Simulation summary

1. CuTi2Se4 (C2/m): r2SCAN bulk resistivity times mean free path along the axis where the product is largest 234 ×10⁻¹⁶ Ω m²
2. RhPdGa (I4mm): r2SCAN bulk resistivity times mean free path along the axis where the product is largest 10.2 ×10⁻¹⁶ Ω m²
3. CrRh₄ (I4/m): r2SCAN bulk resistivity times mean free path along the axis where the product is largest 6.52 ×10⁻¹⁶ Ω m², current spin polarization 68 %
4. Y₃Co₂Al₅ (P4/mbm): r2SCAN bulk resistivity times mean free path along the axis where the product is largest 45.6 ×10⁻¹⁶ Ω m²
5. ZrTi₅ (Cmmm): r2SCAN bulk resistivity times mean free path along the axis where the product is largest 12.1 ×10⁻¹⁶ Ω m²
6. SrMgPt₂Ga₂ (P-3m1): r2SCAN bulk resistivity times mean free path along the axis where the product is largest 41.8 ×10⁻¹⁶ Ω m²
7. Zr₃Ni₈Pt (R3m): r2SCAN bulk resistivity times mean free path along the axis where the product is largest 23.5 ×10⁻¹⁶ Ω m²
8. Ni(O₂)F (C222₁): r²SCAN+U bulk resistivity times mean free path along the axis where the product is largest 73.7 ×10⁻¹⁶ Ω m², current spin polarization 100 %
9. Mg₃Ni₇B₂ (R-3m): r2SCAN bulk resistivity times mean free path along the axis where the product is largest 20.7 ×10⁻¹⁶ Ω m²
10. Pa₂ScB₆C₃ (P6/mmm): r2SCAN bulk resistivity times mean free path along the axis where the product is largest 17.2 ×10⁻¹⁶ Ω m², current spin polarization 0.0 %
11. Ba₂MgZn₃In₄ (P-4m2): r2SCAN bulk resistivity times mean free path along the axis where the product is largest 19.7 ×10⁻¹⁶ Ω m²
12. Zr4TaZn5 (P4/mmm): r2SCAN bulk resistivity times mean free path along the axis where the product is largest 52.6 ×10⁻¹⁶ Ω m²
13. V₂Fe₂Co (Cmcm): r2SCAN bulk resistivity times mean free path along the axis where the product is largest 15.6 ×10⁻¹⁶ Ω m², current spin polarization 12 %
14. Mg₂Al (Cmcm): r2SCAN bulk resistivity times mean free path along the axis where the product is largest 10.0 ×10⁻¹⁶ Ω m²
15. Zr₃CoIr₂Ga₂Al (Amm2): r2SCAN bulk resistivity times mean free path along the axis where the product is largest 44.5 ×10⁻¹⁶ Ω m², current spin polarization -7 %
16. Au₃In₂Ga (Cmcm): r2SCAN bulk resistivity times mean free path along the axis where the product is largest 13.6 ×10⁻¹⁶ Ω m²
17. Sr₇Al₃N₂ (Cmmm): r2SCAN bulk resistivity times mean free path along the axis where the product is largest 51.4 ×10⁻¹⁶ Ω m²
18. Sr₂Cu₂In (Immm): r2SCAN bulk resistivity times mean free path along the axis where the product is largest 36.7 ×10⁻¹⁶ Ω m²
19. NdPt₂B (P6₂22): r2SCAN bulk resistivity times mean free path along the axis where the product is largest 52.0 ×10⁻¹⁶ Ω m²
20. AgPtSe4 (Imma): r²SCAN+rVV10 bulk resistivity times mean free path along the axis where the product is largest 294 ×10⁻¹⁶ Ω m²
21. Ni₂Pt (Cmcm): r2SCAN bulk resistivity times mean free path along the axis where the product is largest 7.89 ×10⁻¹⁶ Ω m², current spin polarization 13 %
22. SrPt₁₂B₆ (R-3m): r2SCAN bulk resistivity times mean free path along the axis where the product is largest 27.1 ×10⁻¹⁶ Ω m²
23. orthorhombic PtSi (Pnma): r2SCAN bulk resistivity times mean free path along the axis where the product is largest 19.2 ×10⁻¹⁶ Ω m²